Simulation summary

PBEsol, with the gap widened to HSE06's gives ZnCa4O5 (I4, tetragonal) a high-frequency dielectric constant with the band gap corrected to the HSE06 value of 3.6 and a static relative permittivity εr with the bandgap opened to match HSE06 of 26.5.